{"formula": "Ga₄CaNaP₄", "sg": "#164", "case": "spin-orbit: if heavy", "xc": "isotropic Eliashberg theory in r²SCAN", "isotropic Eliashberg T_c (r2SCAN, SOC-corrected where applicable) [K]": 2.2}
{"formula": "scandium monogermanide", "sg": "#63", "xc": "isotropic Eliashberg theory in r²SCAN", "isotropic Eliashberg T_c (r2SCAN, SOC-corrected where applicable) [K]": 0.0}